1. Cu2HgSnSe2S2 [Fmm2]: r2SCAN shear modulus 22.5 GPa, Young's modulus 60.6 GPa, Poisson ratio 0.34, density 6.05 g/cm³, hydrostatic bulk modulus 64.7 GPa, universal anisotropy index 0.88
2. 2H delafossite silver aluminium oxide: r2SCAN shear modulus 63.5 GPa, Young's modulus 170 GPa, Poisson ratio 0.34, density 6.29 g/cm³, hydrostatic bulk modulus 172 GPa, universal anisotropy index 7.6
3. Zr3TaN2 [P4/nmm]: r2SCAN density 8.76 g/cm³, energy above competing phases 53 meV/atom, cohesive energy 7.06 eV/atom, states at Fermi level 0.36 per eV per atom
4. PbV6O11 [C2/m]: HSE06 calculated band gap 1.20 eV
5. Pb2P3O10 [Cm]: r2SCAN interband ε2 (3 eV) 0.69, interband ε2 (5 eV) 0.09
6. ordered ZnSe0.8S0.2 [R3m], self-trapped hole (STH): r2SCAN (remark: no self-trapped carrier was found) trapping energy 0.00 eV
7. Cr3C2 [Cmcm], Mn substituting for Cr (site 1 of 2), 1 in 18: AM05 (remark: doubtful: it includes the strain energy of another functional's geometry) substitution energy 0.08 eV
8. C12H18N4Se2 [C2/c]: r2SCAN+rVV10 mean electron mass 2.20 electron masses
9. orthorhombic YFeO3 [Pnma]: r2SCAN0 calculated least direct gap 5.14 eV [measured: band gap 2.6 eV]
10. La2Be2O5 (BEL) [C2/c]: r2SCAN rms displacement at 298 K (La, a) 0.080 Å, rms displacement at 298 K (La, b) 0.073 Å, rms displacement at 298 K (La, c) 0.071 Å, rms displacement at 298 K (Be, a) 0.075 Å, rms displacement at 298 K (Be, b) 0.072 Å, rms displacement at 298 K (Be, c) 0.075 Å
11. NiF3 (nickel(III) fluoride) [R-3]: r2SCAN+U shifted to the HSE06 gap refractive index at 589 nm (across c) 2.37, refractive index at 589 nm (along c) 2.47
12. CoS2O6F2 (cobalt(II) fluorosulfate) [P-3], at 300 K: r2SCAN+U+rVV10 median free path (heat carriers) 12 nm, median speed (heat carriers) 2.5 km/s, median lifetime (heat carriers) 4.7 ps
13. SrVO3 [P21/m]: r2SCAN+U net moment 0.20 μB per atom
14. La6CoNiSn2 [I4/mmm]: r2SCAN energy of formation -0.48 eV per atom
15. Cu2InBSe4 [I-4]: PBEsol net moment 0.00 μB per atom
16. Zr6AgAu [Pm-3]: r2SCAN states at Fermi level with spin-orbit coupling 1.12 per eV per atom
17. Cu2ScInO4 [P-3m1]: r2SCAN + SOC (remark: The undoped crystal's own electrons and holes change the coefficient by 10 μV/K or more up to 10¹⁹ per cm³ at 900 K, and the second set's often at heavier doping and lower temperature too. Those values hang on the gap, and on giving electrons and holes the same relaxation time. r2SCAN usually makes a gap too narrow. HSE06 gives these bands a gap of 2.10 eV) undoped conductivity over relaxation time (a, 600 K) 0.00088 ×10¹⁸ per Ω m s, undoped conductivity over relaxation time (a, 900 K) 0.043 ×10¹⁸ per Ω m s, undoped conductivity over relaxation time (c, 600 K) 0.00031 ×10¹⁸ per Ω m s, undoped conductivity over relaxation time (c, 900 K) 0.012 ×10¹⁸ per Ω m s
18. Sr3In4Sn2 [C2/m]: r2SCAN mean Bader charge (Sr) 1.36 e, mean Bader charge (In) -0.44 e, mean Bader charge (Sn) -1.16 e
19. LiAg3Ir2O6 [C2/m]: r2SCAN colour CIELAB (L*) 62, colour CIELAB (a*) -1, colour CIELAB (b*) -3, colour CIELAB (C*) 3
20. ScAsTe [P4/nmm], (001) facet: r2SCAN surface energy 0.16 J/m²
21. V3Pd2Pt3 [Immm]: r2SCAN states at Fermi level with spin-orbit coupling 0.91 per eV per atom
22. B1 zinc monoxide, silicon replacing zinc, 1 in 16: PBEsol (remark: doubtful: the moment doesn't fit the electron count, so bands are partly filled on this k-mesh) net spin moment of the cell 0.566 μB, largest spin moment on one atom 0.038 μB
23. Hf2Ti2O [P-3m1]: MACE-MPA-0 (machine-learned potential) energy of formation -0.98 eV per atom
24. SrY2GeN4 [Cmcm], holes: r2SCAN + SOC Seebeck coefficient at 600 K (doping 1e+18 per cm³) 734 μV/K, Seebeck coefficient at 600 K (doping 1e+19 per cm³) 536 μV/K, Seebeck coefficient at 600 K (doping 1e+20 per cm³) 340 μV/K, Seebeck coefficient at 600 K (doping 1e+21 per cm³) 151 μV/K